At the optB88-vdW level, Pt4S2Se5Te in P3m1 shows a calculated band gap of 0.00 eV.

According to HSE06+D3, a sheet of strontium dithionate (SrS2O6) in R3 (2L) (remark: doubtful: the cells may differ in a second way, such as a distortion that only some of them made, so their differences needn't come from the stated change) has a calculated band gap of 7.21 eV.

According to r2SCAN+rVV10, Rb2YGaBr6 in P2_1/c has a calculated band gap of 3.41 eV.

In the lab, Tl3VS4 (I-43m) shows a band gap of 1.76 eV (cubic, photoconductivity). At the revTPSS level, thallium vanadium sulfide (Tl3VS4) in I-43m shows a calculated band gap of 1.98 eV.

According to HSE06, C20H34N4O8Pd in P-1 has a calculated band gap of 4.16 eV.

According to GW (G0W0@r2SCAN), Ga2AlAs2P in Cm has a calculated band gap of 2.05 eV.

In the lab, B2O3 (P3121) shows a band gap of 9.0 eV (α, hexagonal). According to HSE06, alpha-B2O3 in P3121 has a calculated band gap of 8.46 eV.

According to r2SCAN, ScBe6C4 in R-3m has a calculated band gap of 0.00 eV.